r2SCAN with HSE06 band edges predicts that O on As's site in CdGeAsP in Cc (remark: further charges may be stable) has a no-phonon line energy for hole trapping by the defect in charge state -1 of 0.58 eV, a lattice relaxation energy for hole capture by the -1 charge state of 0.24 eV, a mean phonon energy ħω for hole capture at q = -1 of 23 meV, a lower bound to the Huang-Rhys S factor for hole capture at a centre in charge state -1 of 10.7, a classical hole capture barrier (q = -1) of 0.11 eV and a PL peak position for radiative hole capture by the -1 charge state of 0.33 eV. r2SCAN with HSE06 band edges predicts that the K vacancy in K2CdO2 in Pbcn (remark: further charges may be stable) has a zero-phonon transition energy for electron capture by the q = 0 defect of 1.69 eV, a structural relaxation energy after a defect of charge 0 captures an electron of 0.66 eV, an average phonon energy for electron capture in charge state 0 of 46 meV, a lower bound on the Huang–Rhys factor S for electron capture in charge state 0 of 14.3, a classical NMP barrier (e⁻ capture, initial charge state 0) of 0.41 eV and a photoluminescence peak energy for radiative recombination of a conduction-band electron with the defect in charge state 0 of 1.03 eV. r2SCAN with HSE06 band edges gives a Ti interstitial in TiSnO4 in I41md (remark: further charges may be stable) a no-phonon line energy for hole trapping by the defect in charge state +3 of 2.83 eV, a lattice relaxation energy for hole capture by the +3 charge state of 0.94 eV, a mean phonon energy ħω for hole capture at q = +3 of 74 meV, a lower bound to the Huang-Rhys S factor for hole capture at a centre in charge state +3 of 12.7, a classical hole capture barrier (q = +3) of 0.96 eV and a PL peak position for radiative hole capture by the +3 charge state of 1.89 eV. HSE predicts that Ta in an interstitial position in rhombohedral yttrium oxyfluoride (remark: further charges may be stable) has a no-phonon line energy for hole trapping by the defect in charge state +2 of 3.63 eV, a lattice relaxation energy for hole capture by the +2 charge state of 0.79 eV, a mean phonon energy ħω for hole capture at q = +2 of 61 meV, a lower bound to the Huang-Rhys S factor for hole capture at a centre in charge state +2 of 13.0, a classical hole capture barrier (q = +2) of 2.55 eV and a PL peak position for radiative hole capture by the +2 charge state of 2.84 eV.